Computed values

γ-lithium aluminum oxide by PBEsol => cell volume V 167.3 Å³, number of atoms in the cell 16
Li2BiNbO6 in Amm2 by PBE => unit cell volume 307.5 Å³, number of formula units Z 2
ZnAl2Se2S2 in P2 by PBEsol => unit-cell volume (7 atoms) 152.2 Å³
EuCo2P2 in I4/mmm by PBEsol => cell volume V 139.8 Å³, number of atoms in the cell 10